First-principles data

r2SCAN with HSE06 band edges predicts that S on O's site in β-SbO2 in C2/c (site 8f at 0.19 0.45 0.68) has a luminescence band width at 300 K for capture of an electron by the defect with charge +1 of 0.50 eV.

HSE03 predicts that BaKAuF₆ in No. 5 (remark: doubtful) has a directionally averaged hole effective mass (harmonic mean) of 5.277 m₀.

r²SCAN predicts that Sc₃Ru₂ in No. 139 has a cell volume per atom of 18.3 Å³ per atom.

r2SCAN with HSE06's shift predicts that a-As–Se–S (44 at.% As, 27 at.% Se and 29 at.% S) (remark: a learned potential made the glass) has an index of refraction at 1550 nm of 2.662.

r²SCAN predicts that Nb₃Al₂C in No. 213 has a r2SCAN square-wire resistivity ρ (w = 8 nm, T = 300 K, any SOC correction included) of 121.9 μΩ-cm, a Drude transport lifetime τ_tr at T = 300 K of 15.6 fs, a Ziman resistivity ρ_e-ph at T = 77 K (r²SCAN plus SOC correction, if any) of 7.55 μΩ-cm, a plasma energy ħω_p (r2SCAN) of 2.09 eV, a phonon-limited TCR at 300 K (r2SCAN, including any SOC correction) of 0.399 % per K and a ratio of worst-direction to best-direction resistivity in r2SCAN, after any SOC correction of 1.00.

PBEsol+DMFT predicts that the TaNbCrFe(110) surface in No. 99 (4.3 Å film) has a theoretical VBM–CBM gap of 0.00 eV.

r²SCAN gives Mn₄Fe₂Ga₃ in No. 164 an unscreened Drude ħω_p of 5.50 eV, a lowest principal unscreened plasma frequency of 4.93 eV, a first (lowest) plasmon energy of 15.70 eV, a plasmonic quality factor −ε_1/ε_2 at 633 nm of 0.10, a solar absorptance α_s (opaque) of 42 % and a luminous transmittance of a 10 nm thick film of 30 %.

r²SCAN gives Mg₂Ru₂P in No. 127 a mean density of states in a window of roughly ±0.2 eV centred on E_F of 0.299 states/eV per atom.